Computed values

r²SCAN run on triclinic manganese titanium vanadium oxide MnTiV2O6 (No. 1) finished: Curie–Weiss temperature = -187 K
r²SCAN run on ScZr2Ni9 (P4/mmm) finished: bulk modulus = 178 GPa
r²SCAN+U run on orthorhombic tantalum tungsten oxide TaWO4 (No. 65) finished: magnetization M = 0.00 μB per atom
r²SCAN with HSE06 band edges run on orthorhombic sodium phosphide NaP (No. 19), P-site Si, Wyckoff position 4a (0.15, 0.18, 0.12) finished: donor level (1+/0) above Ev = 0.16 eV, donor level (1+/0) below Ec = 1.39 eV, acceptor level (0/1−) above Ev = 0.67 eV, acceptor level (0/1−) below Ec = 0.88 eV
r²SCAN run on rhombohedral bismuth nickel gallium oxide BiNi2GaO6 (No. 146) finished: enthalpy of formation = -1.28 eV per atom
r²SCAN+rVV10 run on amorphous Ge27Se50S23 (at.%) (remark: a learned potential made the glass) finished: ρ = 3.66 g/cm3
r²SCAN+SOC run on Nb2Mo5 (C2/m) finished: computed bandgap = 0.00 eV
r²SCAN+SOC run on tetragonal thorium aluminum carbide ThAl4C4 (No. 87) (remark: The undoped crystal's own electrons and holes change the coefficient by 10 μV/K or more up to 10¹⁹ per cm³ at 300 K, up to 10²⁰ at 600 K and up to 10²⁰ at 900 K, and the second set's often at heavier doping and lower temperature too. Those values, of which some even have their sign reversed, hang on the gap, and on giving electrons and holes the same relaxation time. r2SCAN usually makes a gap too narrow. HSE06 gives these bands a gap of 0.35 eV) finished: intrinsic electrical conductivity divided by the relaxation time at 300 K = 0.20 ×10¹⁸ per Ω m s, intrinsic electrical conductivity divided by the relaxation time at 600 K = 2.1 ×10¹⁸ per Ω m s, intrinsic electrical conductivity divided by the relaxation time at 900 K = 5.9 ×10¹⁸ per Ω m s